DFT results

| formula | space group | method | remark | result |
|---|---|---|---|---|
| BaIr₂B₂ | I4/mmm, No. 139 | PBEsol | - | volume of the unit cell (10 atoms) 172.9 Å³; volume per atom 17.29 Å³ |
| CaYIr₂Rh₂ | Imm2, No. 44 | LDA | - | cell volume V 203.2 Å³; number of formula units Z 2; volume per atom 16.94 Å³ |
| BeHg₄S₅ | P3m1, No. 156 | PBEsol | - | cell volume 462.0 Å³; number of formula units Z 2 |
| ordered Mg₀.₈Zn₀.₂S₀.₂Te₀.₆Se₀.₂ | P1, No. 1 | r2SCAN+rVV10 | - | unit cell volume 284.3 Å³; number of atoms in the cell 10 |
| MnFeNi₂ | I4/mmm, No. 139 | MEAM (force field) | doubtful: it relaxed to a cell whose proportions differ from the given one's by over 8% | unit cell volume 92.62 Å³; number of atoms in the cell 8; volume per atom 11.58 Å³ |
| Li12Mo6O23Se | P1 | HSE06 | - | conventional cell volume (42 atoms) 589.7 Å³ |
| calcium manganite (CaMnO₃) | R3̄c, No. 167 | r2SCAN+U | - | cell volume V (hexagonal axes, 30 atoms) 309.3 Å³; volume per atom 10.31 Å³ |
| fluorite-type CoSi2 | Fm-3m | PBEsol | - | cell volume (12 atoms) 150.0 Å³ |
| rock-salt lead selenide | Fm3̄m, No. 225 | PBEsol | - | conventional cell volume (Z = 4) 227.4 Å³ |
| Fe₇Co₂ | P3̄m1, No. 164 | r2SCAN | - | cell volume V 103.1 Å³; number of formula units Z 1; volume per atom 11.46 Å³ |
| zirconium cobalt hydride (ZrCoH₃) | Cmcm, No. 63 | PBE | - | volume of the unit cell 158.2 Å³; number of atoms in the cell 20 |
| SnGe2Si3N8 | C2 | rSCAN | - | unit cell volume 307.9 Å³; number of formula units Z 2; volume per atom 11.00 Å³ |